Calculated properties

r2SCAN meta-GGA gives CrAs(10-12) surface (P6$_{3}$/mmc, no. 194) a γ$_{surf}$ of 1.21 J m⁻².
r2SCAN+rVV10 predicts that HgAuTeI(101) surface (Pmma, no. 51) has a γ$_{surf}$ of 0.31 J m⁻².
r2SCAN+rVV10 predicts that Ba$_{3}$Bi$_{2}$O(130) surface (Cmcm, no. 63) has a γ$_{surf}$ of 0.50 J m⁻².
r2SCAN+rVV10 predicts that In$_{5}$As$_{3}$S$_{3}$(13-3) surface (Cm, no. 8) (remark: may be polar) has a γ$_{surf}$ of 0.69 J m⁻².